Within r2SCAN with spin–orbit coupling, arsenopyrite-type RuSbTe (remark: The undoped crystal's own electrons and holes change the coefficient by 10 μV/K or more up to 10¹⁸ per cm³ at 600 K and up to 10¹⁹ at 900 K, and the second set's often at heavier doping and lower temperature too. Those values hang on the gap, and on giving electrons and holes the same relaxation time. r2SCAN usually makes a gap too narrow. HSE06 gives these bands a gap of 1.05 eV) is found to have a undoped conductivity over relaxation time (600 K) of 0.011 ×10¹⁸ per Ω m s and a undoped conductivity over relaxation time (900 K) of 0.18 ×10¹⁸ per Ω m s.